Simulation summary

1. K2TlGdI6 (space group C2, no. 5): r2SCAN+rVV10 unit cell volume 916.2 Å³, number of atoms in the cell 20
2. RuNbCN (space group P-6m2, no. 187): PBEsol unit cell volume 47.28 Å³, number of formula units Z 1
3. Ta2ZrN3 (space group P-62m, no. 189): PET-OMAD-S (machine-learned potential) unit cell volume (6 atoms) 69.47 Å³, volume per atom 11.58 Å³
4. cubic STO (space group Pm-3m, no. 221): r2SCAN+rVV10 unit cell volume 59.18 Å³, number of formula units Z 1
5. Ti3Fe2Zn (space group P4/mmm, no. 123): r²SCAN unit cell volume 81.00 Å³, number of formula units Z 1, volume per atom 13.50 Å³
6. Na2TaNbO6 (space group R3, no. 146): PBE unit cell volume (hexagonal axes) 368.0 Å³, number of formula units Z 3, volume per atom 12.27 Å³
7. Al2SeS (space group P21/m, no. 11): PBE+D3(BJ) unit cell volume 184.8 Å³, number of formula units Z 2
8. In6P3As2Sb (space group Pmm2, no. 25): r2SCAN+D3(BJ) unit cell volume 332.5 Å³, number of atoms in the cell 12, volume per atom 27.71 Å³